Calculated properties

Crystal  Symmetry  Method  EFG tensor eigenvalue V<sub>zz</sub> for Sc [×10²¹ V/m²]  η<sub>Q</sub>(Sc)  Absolute value of the nuclear quadrupole coupling constant of scandium [MHz]  Frequency of the uppermost Sc NQR line [MHz]
ScZr<sub>3</sub>Zn<sub>8</sub>  No. 156  r²SCAN  0.30  0.00  1.57  0.337